Calculated properties

## Ca3Cu3Ga (space group C2/m)
r2SCAN results
imaginary dielectric function ε2 (interband only) at 0.5 eV: 97
imaginary dielectric function ε2 (interband only) at 0.75 eV: 49
imaginary dielectric function ε2 (interband only) at 1 eV: 32
imaginary dielectric function ε2 (interband only) at 1.25 eV: 22
imaginary dielectric function ε2 (interband only) at 1.5 eV: 17
imaginary dielectric function ε2 (interband only) at 2 eV: 11

## rhombohedral La8P3OTe4 (space group R-3m)
r2SCAN+rVV10 results
imaginary dielectric function ε2 (interband only) at 0.5 eV: 18
imaginary dielectric function ε2 (interband only) at 0.75 eV: 19
imaginary dielectric function ε2 (interband only) at 1 eV: 13
imaginary dielectric function ε2 (interband only) at 1.25 eV: 8.3
imaginary dielectric function ε2 (interband only) at 1.5 eV: 4.8
imaginary dielectric function ε2 (interband only) at 2 eV: 2.4

## tetragonal LaSbS (space group P4/nmm)
r2SCAN+rVV10 results
imaginary dielectric function ε2 (interband only) at 3 eV: 6.4
imaginary dielectric function ε2 (interband only) at 5 eV: 11

## tetragonal Cu2TeS (space group P-4m2)
r2SCAN results
imaginary dielectric function ε2 (interband only) at 3 eV: 1.5
imaginary dielectric function ε2 (interband only) at 5 eV: 6.7

## tetragonal SmCu2Ge2 (samarium copper germanide) (space group I4/mmm)
r2SCAN results
imaginary dielectric function ε2 (interband only) at 0.5 eV: 15
imaginary dielectric function ε2 (interband only) at 0.75 eV: 16
imaginary dielectric function ε2 (interband only) at 1 eV: 26
imaginary dielectric function ε2 (interband only) at 1.25 eV: 28
imaginary dielectric function ε2 (interband only) at 1.5 eV: 23
imaginary dielectric function ε2 (interband only) at 2 eV: 16

## trigonal SrScPt2Zn2 intermetallic (space group P-3m1)
r2SCAN results
imaginary dielectric function ε2 (interband only) at 0.5 eV: 42
imaginary dielectric function ε2 (interband only) at 0.75 eV: 24
imaginary dielectric function ε2 (interband only) at 1 eV: 16
imaginary dielectric function ε2 (interband only) at 1.25 eV: 16
imaginary dielectric function ε2 (interband only) at 1.5 eV: 16
imaginary dielectric function ε2 (interband only) at 2 eV: 14

## TaNb2Mn (space group I4/mmm)
r2SCAN results
imaginary dielectric function ε2 (interband only) at 3 eV: 23
imaginary dielectric function ε2 (interband only) at 5 eV: 14

## orthorhombic La3Rh2Pd2Ge4 (lanthanum rhodium palladium germanide) (space group Immm)
r2SCAN results
imaginary dielectric function ε2 (interband only) at 0.5 eV: 72
imaginary dielectric function ε2 (interband only) at 0.75 eV: 46
imaginary dielectric function ε2 (interband only) at 1 eV: 34
imaginary dielectric function ε2 (interband only) at 1.25 eV: 22
imaginary dielectric function ε2 (interband only) at 1.5 eV: 17
imaginary dielectric function ε2 (interband only) at 2 eV: 9.8